{"compound": "YScO₂(O₂)", "space_group": "Cm, No. 8", "method": "DFT-r2SCAN", "unit-cell volume [Å³]": 140.8, "number of atoms in the cell": 12}
{"compound": "Co4RhS8", "space_group": "C2/m", "method": "DFT-r2SCAN", "unit-cell volume [Å³]": 400.7, "number of formula units Z": 2, "volume per atom [Å³]": 15.41}
{"compound": "CaAgScN₂", "space_group": "R3m, No. 160", "method": "DFT-PBEsol", "unit-cell volume (hexagonal axes) [Å³]": 219.7, "number of atoms in the cell": 15}
{"compound": "chalcopyrite MgSiAs2", "space_group": "I-42d", "method": "CHGNet 0.3.0 (machine-learned potential)", "unit-cell volume (Z = 4) [Å³]": 380.7}